DFT results

With r2SCAN meta-GGA, we obtain for Mn2NiPt9 in P4/mmm, No. 123 a states at the Fermi level per eV per atom of its element (Mn 3d) of 0.23, a states at the Fermi level per eV per atom of its element (Ni 3d) of 1.73 and a states at the Fermi level per eV per atom of its element (Pt 5d) of 0.83.
Calculations on MgRhZn6 in P6/mmm, No. 191 with r2SCAN meta-GGA yield a states at the Fermi level per eV per atom of its element (Rh 4d) of 0.70 and a states at the Fermi level per eV per atom of its element (Zn 3d) of 0.007.